Crystal & Space group & Theory & Remark & Result \\
\hline
In$_{7}$Te$_{10}$ & R32 & DFT-HSE06 & - & electronic dielectric constant 8.05; refractive index 2.84; birefringence Δn 0.104; sub-bandgap reflectance 0.229; electronic polarisability 103 Å³ per formula unit \\
LuYO3 & P63/mmc & DFT-r2SCAN & - & electronic dielectric constant 3.81; ionic part of the relative permittivity 25.5; refractive index 1.95; birefringence Δn 0.048; sub-bandgap reflectance 0.104; electronic polarisability 8.45 Å³ per formula unit \\
Sr$_{2}$AlGeAs & P2$_{1}$/m & r2SCAN and r2SCAN+rVV10 & - & electronic dielectric constant 12.2; ionic part of the relative permittivity 7.89; refractive index 3.50; birefringence Δn 0.827; sub-bandgap reflectance 0.309; electronic polarisability 27.6 Å³ per formula unit \\
KLiO & Cmce & DFT-HSE06 & - & electronic dielectric constant 2.73; refractive index 1.65; birefringence Δn 0.093; sub-bandgap reflectance 0.060; electronic polarisability 3.80 Å³ per formula unit \\
zincospiroffite (Zn$_{2}$Te$_{3}$O$_{8}$) & - & revPBE & it relaxed far from the starting structure & electronic dielectric constant 3.70 \\
CdGaSbS & R3m & DFT-HSE06 & - & electronic dielectric constant 8.51; refractive index 2.92; birefringence Δn 0.209; sub-bandgap reflectance 0.240; electronic polarisability 18.3 Å³ per formula unit \\
orthorhombic NdCoO3 & Pnma & DFT-HSE06 & - & electronic dielectric constant 5.95; refractive index 2.44; birefringence Δn 0.030; sub-bandgap reflectance 0.175; electronic polarisability 8.01 Å³ per formula unit \\
Mg$_{4}$P$_{6}$N$_{12}$Se & I$\bar{4}$3m & DFT-r2SCAN & - & electronic dielectric constant 3.75; ionic part of the relative permittivity 3.74; refractive index 1.94; birefringence Δn 0.000; sub-bandgap reflectance 0.102; electronic polarisability 33.0 Å³ per formula unit \\